Calculated properties

formula & symmetry & system & method & remark & result \\
\hline
ordered In$_{1.5}$Al$_{0.5}$O$_{3}$ & R$\bar{3}$ & substitutional N impurity at the O site, at (0.02, 0.2, 0.4), Wyckoff 18f & r2SCAN with HSE06 band edges & - & number of unpaired spins in charge state +3 0.00; number of unpaired spins in charge state +1 2; number of unpaired spins in charge state 0 1; number of unpaired spins in charge state -1 0.00 \\
BaV2O6 & C222 & Ba vacancy, site 2a at 0 0 0 & r2SCAN with HSE06 band edges & further charges may be stable & number of unpaired spins in charge state +3 1; number of unpaired spins in charge state 0 0.00; number of unpaired spins in charge state -2 0.00 \\
O6 Sr3 W1 & R$\bar{3}$ & substitutional Li impurity at the Sr site & r2SCAN with HSE06 band edges & - & number of unpaired spins in charge state +1 0.00; number of unpaired spins in charge state 0 1; number of unpaired spins in charge state -1 0.00 \\
Bi6 O20 P4 Sr1 & P$\bar{1}$ & Sr antisite on the Bi site, Wyckoff position 2i (0.44, 0.79, 0.08) & r2SCAN with HSE06 band edges & further charges may be stable & number of unpaired spins in charge state +1 0.00; number of unpaired spins in charge state 0 1; number of unpaired spins in charge state -1 0.00 \\
Mo1 O12 Y6 & R$\bar{3}$ & interstitial H & r2SCAN with HSE06 band edges & further charges may be stable & number of unpaired spins in charge state +1 0.00; number of unpaired spins in charge state 0 1 \\
AgVO$_{3}$·H$_{2}$O & Pnma & native H interstitial & r2SCAN+rVV10 with HSE06 band edges & - & number of unpaired spins in charge state +1 0.00; number of unpaired spins in charge state 0 1 \\
O2 Pr2 Te1 & I4/mmm & O-site vacancy & r2SCAN with HSE06 band edges & further charges may be stable & number of unpaired spins in charge state +2 0.00; number of unpaired spins in charge state +1 1; number of unpaired spins in charge state 0 0.00 \\
F2 O1 Pt1 & Pca2$_{1}$ & O antisite on the F site, site 4a: 0.16 0.73 0.17 & r2SCAN+rVV10 with HSE06 band edges & further charges may be stable & number of unpaired spins in charge state 0 1; number of unpaired spins in charge state -1 0.00 \\
C$_{17}$H$_{15}$N$_{3}$O$_{4}$S & P$\bar{1}$ & H-site vacancy, Wyckoff position 2i (0.18, 0.68, 0.92) & r2SCAN+rVV10 with HSE06 band edges & - & number of unpaired spins in charge state +1 0.00; number of unpaired spins in charge state 0 1 \\
monoclinic ZnP$_{2}$ & - & substitutional Ge impurity at the P site, Wyckoff 4e, x = 0.08, y = 0.74, z = 0.89 & r2SCAN with HSE06 band edges & further charges may be stable & number of unpaired spins in charge state 0 1; number of unpaired spins in charge state -1 0.00 \\
Ca2 O4 Pd1 & Pbam & native Pd interstitial & r2SCAN with HSE06 band edges & - & number of unpaired spins in charge state +2 0.00; number of unpaired spins in charge state +1 1; number of unpaired spins in charge state 0 0.00 \\
Ba1 O5 Si2 & Pnma & substitutional La impurity at the Ba site & r2SCAN with HSE06 band edges & further charges may be stable & number of unpaired spins in charge state +1 0.00; number of unpaired spins in charge state 0 1 \\
La3 O6 Y1 & R$\bar{3}$ & substitutional N impurity at the O site, at (0.03, 0.21, 0.41), Wyckoff 18f & r2SCAN with HSE06 band edges & - & number of unpaired spins in charge state +2 1; number of unpaired spins in charge state 0 1; number of unpaired spins in charge state -1 0.00 \\
orthorhombic SiS$_{2}$ & - & substitutional P impurity at the Si site & r2SCAN+rVV10 with HSE06 band edges & - & number of unpaired spins in charge state +1 0.00; number of unpaired spins in charge state 0 1; number of unpaired spins in charge state -1 0.00 \\
Fr2 O12 W3 Zr1 & C2 & interstitial H & r2SCAN with HSE06 band edges & further charges may be stable & number of unpaired spins in charge state +1 0.00; number of unpaired spins in charge state 0 1 \\
Hf1 Mg2 O4 & C2/m & substitutional N impurity at the O site, Wyckoff position 4i (0.45, 0, 0.21) & r2SCAN with HSE06 band edges & - & number of unpaired spins in charge state +1 2; number of unpaired spins in charge state 0 1; number of unpaired spins in charge state -1 0.00 \\
Ba1 O6 Pd1 Te1 & P312 & Ba-site vacancy & r2SCAN with HSE06 band edges & - & number of unpaired spins in charge state -1 1; number of unpaired spins in charge state -2 0.00 \\
Ca1 H1 Na1 O4 Si1 & P2$_{1}$ & Ca-site vacancy & r2SCAN with HSE06 band edges & - & number of unpaired spins in charge state +1 1; number of unpaired spins in charge state 0 0.00; number of unpaired spins in charge state -1 1; number of unpaired spins in charge state -2 0.00 \\
Al2 Ca1 O6 Si1 & Cc & substitutional Li impurity at the Ca site & r2SCAN with HSE06 band edges & further charges may be stable & number of unpaired spins in charge state 0 1; number of unpaired spins in charge state -1 0.00 \\
ordered CdTe$_{0.75}$Se$_{0.25}$ & R3m & Te antisite on the Cd site, site 3a: 0 0 0.74 & r2SCAN+rVV10 with HSE06 band edges & - & number of unpaired spins in charge state +2 0.00; number of unpaired spins in charge state +1 1; number of unpaired spins in charge state 0 0.00; number of unpaired spins in charge state -1 1; number of unpaired spins in charge state -2 0.00 \\
Li2TaNbO6 & R3 & W on Nb's site & r2SCAN with HSE06 band edges & further charges may be stable & number of unpaired spins in charge state +1 0.00; number of unpaired spins in charge state 0 1 \\
chalcopyrite CuBSe$_{2}$ & - & substitutional Mg impurity at the Cu site & r2SCAN with HSE06 band edges & - & number of unpaired spins in charge state +1 0.00; number of unpaired spins in charge state 0 1 \\
chalcopyrite BeSiAs$_{2}$ & - & Be-site vacancy & r2SCAN with HSE06 band edges & - & number of unpaired spins in charge state -1 1; number of unpaired spins in charge state -2 0.00 \\
Y2ZnSe4 & Fd-3m & Mg on Y's site & r2SCAN+rVV10 with HSE06 band edges & further charges may be stable & number of unpaired spins in charge state 0 1; number of unpaired spins in charge state -1 0.00 \\
Ca7 Ge3 H3 Li1 & Pnma & substitutional Na impurity at the Ca site, Wyckoff position 8d at (0.09, 0.11, 0.94) & r2SCAN with HSE06 band edges & - & number of unpaired spins in charge state 0 1; number of unpaired spins in charge state -1 0.00 \\
sulvanite Cu$_{3}$VS$_{4}$ & - & vanadium-site vacancy & r2SCAN with HSE06 band edges & - & number of unpaired spins in charge state +1 0.00; number of unpaired spins in charge state 0 1; number of unpaired spins in charge state -1 2; number of unpaired spins in charge state -2 3 \\
CuAu-ordered Ga$_{0.5}$Al$_{0.5}$As & - & Al-site vacancy & r2SCAN with HSE06 band edges & further charges may be stable & number of unpaired spins in charge state +1 0.00; number of unpaired spins in charge state -1 2; number of unpaired spins in charge state -2 1; number of unpaired spins in charge state -3 0.00 \\
La4 O12 Zr3 & P1 & substitutional Hf impurity at the La site, site 1a: 0.56 0.09 0.26 & r2SCAN with HSE06 band edges & - & number of unpaired spins in charge state +1 0.00; number of unpaired spins in charge state 0 1; number of unpaired spins in charge state -1 0.00 \\
ordered Zr$_{0.75}$Ti$_{0.25}$O$_{2}$ & I$\bar{4}$2m & substitutional N impurity at the O site, Wyckoff position 8i (0.22, 0.22, 0.41) & r2SCAN with HSE06 band edges & - & number of unpaired spins in charge state +3 0.00; number of unpaired spins in charge state +2 1; number of unpaired spins in charge state +1 0.00; number of unpaired spins in charge state -1 0.00 \\
RhAs2 & P21/c & As vacancy, site 4e at 0.34 0.63 0.13 & r2SCAN with HSE06 band edges & - & number of unpaired spins in charge state 0 1 \\
geikielite (MgTiO$_{3}$) & R$\bar{3}$ & substitutional N impurity at the O site & r2SCAN with HSE06 band edges & - & number of unpaired spins in charge state +3 0.00; number of unpaired spins in charge state +1 0.00; number of unpaired spins in charge state 0 1; number of unpaired spins in charge state -1 0.00 \\
ordered Sr$_{0.25}$Ca$_{0.75}$Te & Cmmm & Ca-site vacancy, Wyckoff 4f, x = 0.25, y = 0.25, z = 0.5 & r2SCAN+rVV10 with HSE06 band edges & - & number of unpaired spins in charge state -1 1; number of unpaired spins in charge state -2 0.00 \\